Simulation summary

Compound	Symmetry	Theory	Result
tetragonal Ru₂VHf₃	P4/mmm, no. 123	r2SCAN	nearest neighbours (Hf–Ru) 2.80 Å; nearest neighbours (Hf–V) 2.88 Å
P-6m2 LiPd(0001) on I4/mmm In(101)	-	r2SCAN+rVV10	work of separation 2.26 J/m²; shortest distance across 2.61 Å; contact potential 1.29 eV